1. ZnGa₂GeN₄ [Pmn2₁]: r2SCAN+rVV10 unit-cell volume (16 atoms) 180.5 Å³
2. Yb₂OsH₆ [Fm3̄m]: r2SCAN meta-GGA unit-cell volume (Z = 4) 367.6 Å³
3. MnFe₃Ni₂ [P4mm]: MEAM (force field) unit-cell volume (Z = 1) 70.32 Å³
4. TiMoN₂ [P6₃/mmc]: r2SCAN meta-GGA unit-cell volume 78.48 Å³, number of atoms in the cell 8
5. NaGaTe₂ [I4/mcm]: HSE06 hybrid DFT unit-cell volume 464.3 Å³, number of atoms in the cell 16, volume per atom 29.02 Å³
6. Zr₂NbVN₄ [P3m1]: MS-B86bl unit-cell volume (Z = 1) 86.86 Å³
7. LiRhPdBi [F4̄3m]: PET-OMAD-S (machine-learned potential) unit-cell volume 256.0 Å³, number of formula units Z 4
8. Li₂Ba₅Ga₂P₄H₂S₂ [Imm2]: r2SCAN meta-GGA unit-cell volume (34 atoms) 764.3 Å³, volume per atom 22.48 Å³
9. Sr₃Bi₂O [Cmcm]: DFT (PBEsol) unit-cell volume 720.9 Å³, number of atoms in the cell 24
10. V₄Mn₃Al [Im3̄m]: r2SCAN meta-GGA unit-cell volume (16 atoms) 220.2 Å³
11. MgPbCdZnTe₄ [P2/m]: HSE06 hybrid DFT unit-cell volume 230.8 Å³, number of atoms in the cell 8, volume per atom 28.85 Å³
12. AlZr [P4/nmm]: LAK unit-cell volume 80.19 Å³, number of atoms in the cell 4
13. rubidium auride (RbAu) [Cmcm]: r2SCAN meta-GGA unit-cell volume (Z = 4) 288.2 Å³
14. Ti2VMo [F-43m]: DFT (PBE) unit-cell volume 249.0 Å³, number of formula units Z 4
15. In₂Ga₂S₃Te [P3m1]: r2SCAN+D3(BJ) unit-cell volume 209.7 Å³, number of atoms in the cell 8
16. InAlN₂ [P3m1]: DFT (PBEsol) unit-cell volume 103.0 Å³, number of formula units Z 2, volume per atom 12.87 Å³
17. Ge₃F₈ [P2₁/c]: r2SCAN+rVV10 unit-cell volume (22 atoms) 286.4 Å³, volume per atom 13.02 Å³
18. Sn₂AlTaO₆ [P4/mmm]: DFT (PBE) unit-cell volume 123.6 Å³, number of formula units Z 1, volume per atom 12.36 Å³
19. NiCuAl [P3m1]: DFT (PBEsol) unit-cell volume 36.09 Å³, number of formula units Z 1, volume per atom 12.03 Å³
20. NbMoWPt₂Si₆ [Cm]: HSE06 hybrid DFT unit-cell volume (22 atoms) 315.8 Å³, volume per atom 14.35 Å³
21. Pb₃(B₃O₇)(NO₃) [Pnma]: r2SCAN meta-GGA unit-cell volume (Z = 4) 926.2 Å³
22. NaBaP [P6₃/mmc]: HSEsol unit-cell volume 165.5 Å³, number of atoms in the cell 6
23. TiNbAl₄ [F222]: MACE-MPA-0 (machine-learned potential) unit-cell volume (24 atoms) 402.0 Å³
24. La₅Y₅Th₅H₄O₂₀F₆ [Cm]: HSE06 hybrid DFT unit-cell volume (Z = 2) 1298 Å³
25. Ti₃ZrRu₄ [C2/m]: r2SCAN meta-GGA unit-cell volume (32 atoms) 485.1 Å³, volume per atom 15.16 Å³
26. Pa₂Os₆B [Fm3̄m]: r2SCAN meta-GGA unit-cell volume (Z = 4) 560.5 Å³, volume per atom 15.57 Å³
27. ScAl₃N₄ [Pm3̄m]: DFT-LDA unit-cell volume 71.92 Å³, number of atoms in the cell 8
28. Li₂SnGeCl₆ [R3]: r2SCAN+rVV10 unit-cell volume (hexagonal axes) 729.6 Å³, number of formula units Z 3
29. Ba₂GaTaO₆ [Fm3̄m]: vdW-DF-C09 unit-cell volume (40 atoms) 523.5 Å³
30. VCoSi [F4̄3m]: HSE06 hybrid DFT unit-cell volume (12 atoms) 153.1 Å³, volume per atom 12.76 Å³
31. LaNi₂Si [R3̄m]: DFT (PBEsol) unit-cell volume (hexagonal axes) 203.4 Å³, number of formula units Z 3
32. SrCu2O2 [I41/amd]: HSE06 hybrid DFT unit-cell volume 298.6 Å³, number of atoms in the cell 20